First-principles data

[PBE+D3(BJ)] Al4PAs3 (I-42m, No. 121): unit cell volume = 354.5 Å³, number of atoms in the cell = 16, volume per atom = 22.16 Å³
[PET-OMat-S (machine-learned potential)] InAl3BAs5 (R3m, No. 160): unit cell volume (hexagonal axes) = 683.6 Å³, number of formula units Z = 3
[r²SCAN+rVV10] ScIrPtSn (I-4m2, No. 119): unit cell volume (8 atoms) = 134.5 Å³
[DFT-r2SCAN] pentaniobium trisilicide (Nb5Si3) (I4/mcm, No. 140): unit cell volume (Z = 4) = 515.5 Å³
[DFT-r2SCAN] Mn2PtAl (I-4m2): unit cell volume (Z = 2) = 114.7 Å³, volume per atom = 14.34 Å³
[MACE-MPA-0 (machine-learned potential)] RuPt (P4/nmm): unit cell volume (4 atoms) = 59.23 Å³
[PET-OMAD-S+D3(BJ) (machine-learned potential)] Cd7S6Se (R3m, No. 160): unit cell volume (hexagonal axes) = 1028 Å³, number of atoms in the cell = 42
[DFT-PBEsol] Li3Cu2P2 (P-4m2): unit cell volume = 86.94 Å³, number of atoms in the cell = 7, volume per atom = 12.42 Å³